Computed values

SevenNet-l3i5 (machine-learned potential) run on Lu2InGaO6 (P-3m1) finished: volume of the unit cell = 137.2 Å³, number of formula units Z = 1
r2SCAN+rVV10 run on Cs2AuBi (Cmcm) finished: unit cell volume = 681.1 Å³, number of atoms in the cell = 16
PBEsol run on GaNO4 (I-4) finished: unit cell volume (12 atoms) = 132.8 Å³
MACE-MPA-0 (machine-learned potential) run on CuGaW2O8 (P2) finished: unit cell volume (Z = 1) = 136.9 Å³
r2SCAN+rVV10 run on K2ScP2S7 (P-1) finished: conventional cell volume (Z = 2) = 590.4 Å³
PBEsol run on MgZnSi2O6 (C2/c) finished: unit cell volume = 437.5 Å³, number of atoms in the cell = 40, volume per atom = 10.94 Å³
BEEF-vdW run on TiCoSi (P4/nmm) finished: cell volume (6 atoms) = 80.06 Å³
PBE run on Mg4O(SO4)3 (I-43m) finished: unit cell volume (40 atoms) = 511.2 Å³
r2SCAN run on Ra3Sr (Pm-3m) finished: conventional cell volume (Z = 1) = 281.2 Å³
HSE06 run on MgHf2CN2 (P-3m1) finished: volume of the conventional unit cell = 70.14 Å³, number of formula units Z = 1
PBEsol run on CaYPo2 (R-3m) finished: unit cell volume (hexagonal axes, Z = 3) = 380.0 Å³, volume per atom = 31.67 Å³
PET-OMAD-S (machine-learned potential) run on Ge2As2STe4 (Cm) finished: cell volume V = 468.1 Å³, number of formula units Z = 2
GFN1-xTB (tight binding) run on SnSi2 (P-3m1) finished: volume of the conventional unit cell (Z = 2) = 149.3 Å³
r2SCAN run on Ca2Y2BeN4 (I4/mmm) finished: unit-cell volume = 780.3 Å³, number of formula units Z = 6
r2SCAN+rVV10 run on TeSe2 (R-3m) finished: conventional cell volume (hexagonal axes) = 252.3 Å³, number of formula units Z = 3
PBEsol run on Ti2V9Se16 (P-1) finished: unit cell volume (27 atoms) = 483.0 Å³, volume per atom = 17.89 Å³